Computed values

- Y2ScN3 (Immm, #71): DFT (r2SCAN) cell volume (Z = 2) 163.2 Å³, volume per atom 13.60 Å³
- Y8RuCu2 (C2/m, #12): r²SCAN+D3(BJ)-ATM cell volume V (Z = 2) 559.2 Å³
- zinc blende BP (F-43m, #216): PET-MAD-S 1.6 (machine-learned potential) cell volume V 93.61 Å³, number of atoms in the cell 8
- Ca2Rh3Pt2B4 (Fmmm): rev-vdW-DF2 unit cell volume (Z = 4) 616.0 Å³, volume per atom 14.00 Å³
- MoRh3Al2 (P4/mmm, #123): hybrid DFT (HSE06) cell volume 80.64 Å³, number of formula units Z 1
- Sc3Cu2Hg (P4/mmm): PET-OMAD-S (machine-learned potential) unit-cell volume (6 atoms) 107.8 Å³, volume per atom 17.96 Å³
- CoNi4 (Immm, #71): MACE-MPA-0 (machine-learned potential) cell volume V (10 atoms) 109.4 Å³
- MnNi3S4 (P-43m, #215): DFT (r2SCAN) cell volume 133.2 Å³, number of formula units Z 1
- Sr6Co3RuO12 (R32, #155): r²SCAN+U conventional cell volume (hexagonal axes, 66 atoms) 847.4 Å³
- LaPtCu4 (F-43m, #216): hybrid DFT (HSE06) unit-cell volume 376.0 Å³, number of atoms in the cell 24, volume per atom 15.67 Å³
- rhombohedral CsGeBr3 (R3m): r²SCAN+rVV10 volume of the unit cell (hexagonal axes, 15 atoms) 522.6 Å³
- Cs2KZn3As3 (P6_3/mcm, #193): DFT (r2SCAN) unit-cell volume (Z = 2) 531.7 Å³
- Cd3Zn2Se4Te (Imm2, #44): DFT (PBEsol) unit cell volume 532.9 Å³, number of formula units Z 2
- H2Cd2SiO5 (Imm2): MACE-MPA-0 (machine-learned potential) conventional cell volume (40 atoms) 583.1 Å³, volume per atom 14.58 Å³
- ordered TlBr0.75Cl0.25 (P2/c, #13): r²SCAN+rVV10 conventional cell volume (16 atoms) 560.2 Å³
- Pb4SnS3Te2 (I4mm, #107): DFT (LDA) unit cell volume (20 atoms) 558.1 Å³
- K4SnS4 (P-43m, #215): PBEsol+D3(BJ) unit cell volume (9 atoms) 250.1 Å³, volume per atom 27.79 Å³
- BeCoRhO4 (Pnma): hybrid DFT (HSE06) volume of the conventional unit cell (28 atoms) 245.6 Å³
- MgNiH6 (P4_2/mmc, #131): DFT (r2SCAN) volume of the conventional unit cell 123.5 Å³, number of atoms in the cell 16
- HfVS4 (P-4m2, #115): PET-OMat-S (machine-learned potential) cell volume V 113.4 Å³, number of atoms in the cell 6
- ScW2Ge (I4_1/amd, #141): DFT (r2SCAN) volume of the unit cell 553.6 Å³, number of formula units Z 8
- Pb11ZnSn4Te16 (Cm, #8): HSEsol volume of the unit cell (Z = 2) 2105 Å³, volume per atom 32.89 Å³
- Co2NiBe5 (I4/mmm, #139): DFT (r2SCAN) conventional cell volume 133.9 Å³, number of atoms in the cell 16
- PtNi2GaAl2 (Cmmm, #65): PET-OMat-S (machine-learned potential) unit-cell volume 158.2 Å³, number of formula units Z 2
- NbW2Ge3Si3 (I4mm, #107): DFT (PBEsol) volume of the conventional unit cell (18 atoms) 260.3 Å³, volume per atom 14.46 Å³
- Zr2SnGeO8 (I-42m, #121): rigid-ion Morse (force field) cell volume 262.9 Å³, number of atoms in the cell 24
- NaAg3Sb4Se7S (R3m, #160): PET-OMat-S (machine-learned potential) cell volume (hexagonal axes) 1169 Å³, number of atoms in the cell 48, volume per atom 24.36 Å³
- Ti4AlSiN2 (P-6m2, #187): DFT (PBEsol) unit cell volume 99.55 Å³, number of formula units Z 1
- PbZn4S5 (R3m, #160): DFT (PBEsol) unit cell volume (hexagonal axes, 30 atoms) 644.6 Å³
- Rb3KCa2Pb2 (Pm, #6): DFT (r2SCAN) unit cell volume 416.8 Å³, number of formula units Z 1
- In2SiTe5 (Cc): r²SCAN+rVV10 cell volume V 1101 Å³, number of formula units Z 4
- LiCaCl3 (R3c, #161): DFT (PBEsol) conventional cell volume (hexagonal axes) 677.5 Å³, number of atoms in the cell 30